Computed values

Compound	Theory	Remark	Conduction offset (film less substrate) [eV]
I-42d ZnSnP2(101) on I-42d CuInS2(101), fit 2	HSE06	this method missed its lab check	0.79